First-principles data

corundum Al2O3 [R-3c], P hopping between interstitial positions, charge state -1 / HSE06 / migration energy (Em) for three-dimensional transport: 1.16 eV
wurtzite GaN [P6_3mc], Ga-vacancy-assisted migration of Ga-site Fe, charge state -3, unpaired electrons: 5 / HSE06 / 2D migration barrier in the (0 0 1) plane: 2.16 eV / highest transition-state energy among solute hops: 1.44 eV
wurtzite ZnO, Br hopping between interstitial positions, charge state +1 / HSE06 (remark: In r2SCAN a form with the displaced host atom further from the guest, or the host further rearranged, lies up to 0.2 eV below the lowest compact form; this method missed its lab check) / migration energy barrier Em within the (0 0 1) plane: 0.60 eV
tetragonal MoSrO4, migration of the Sr vacancy, ion charge: 2, path: the easiest / HSE06 on a learned potential's paths / migration energy ΔEm: 1.73 eV